Computed values

[DFT-r2SCAN] Mo3N4Ti (Pm-3m): average Bader volume of Ti = 7.9 Å3, average Bader volume of Mo = 11.0 Å3, average Bader volume of N = 9.9 Å3
[DFT-r2SCAN] CuSbYb (P6_3/mmc): average Bader volume of Yb = 17.1 Å3, average Bader volume of Cu = 17.7 Å3, average Bader volume of Sb = 32.1 Å3
[r²SCAN+rVV10] Cl12LuRb4Sb (P4/mmm): average Bader volume of Rb = 27.8 Å3, average Bader volume of Lu = 12.8 Å3, average Bader volume of Sb = 12.2 Å3, average Bader volume of Cl = 31.3 Å3
[r²SCAN+rVV10] InNi2Te3 (P-3m1): average Bader volume of Ni = 13.5 Å3, average Bader volume of In = 22.6 Å3, average Bader volume of Te = 28.4 Å3